compound  symmetry  method  result
AlNbCN  P3m1  MACE-MPA-0 (machine-learned potential)  unit-cell volume 51.40 Å³; number of atoms in the cell 4; volume per atom 12.85 Å³
Mo3TiCN  Imm2, no. 44  PBEsol  unit-cell volume 142.8 Å³; number of formula units Z 2
Al2PTaO8  Cmmm  r2SCAN  unit-cell volume 219.1 Å³; number of formula units Z 2; volume per atom 9.127 Å³
delta-magnesium tetrahydroborate  -  r2SCAN+rVV10  unit-cell volume 185.2 Å³; number of formula units Z 2
GaHg2CuTeS3  P1, no. 1  HSE06  unit-cell volume (Z = 1) 193.9 Å³
β-thallium triborate  -  r2SCAN+rVV10  unit-cell volume (36 atoms) 423.4 Å³
HfZrBa2O6  Fm-3m, no. 225  r2SCAN  unit-cell volume 586.3 Å³; number of formula units Z 4
Al2CuRu  R3m, no. 160  revTPSS  unit-cell volume (hexagonal axes, 12 atoms) 164.1 Å³
Bi2P4O13  C2/c, no. 15  r2SCAN  unit-cell volume 1059 Å³; number of atoms in the cell 76
In4Bi3Ni5  P3m1, no. 156  PBEsol  unit-cell volume (12 atoms) 238.0 Å³
Al25Cu6Co21Ge2  R-3m, no. 166  r2SCAN  unit-cell volume (hexagonal axes) 1915 Å³; number of atoms in the cell 162
cobalt metal  Fm-3m, no. 225  PBEsol  unit-cell volume (4 atoms) 41.58 Å³; volume per atom 10.39 Å³
cobalt oxide hydroxide  Pnnm, no. 58  PBE  unit-cell volume 55.84 Å³; number of formula units Z 2
In5Pt2Ti4  P2/m, no. 10  r2SCAN  unit-cell volume (Z = 1) 210.2 Å³
GaIn3Se2S2  R3m, no. 160  r2SCAN+D3(BJ)  unit-cell volume (hexagonal axes) 638.2 Å³; number of formula units Z 3
Ba2MnO4  Pna21  r2SCAN+U  unit-cell volume (Z = 4) 471.5 Å³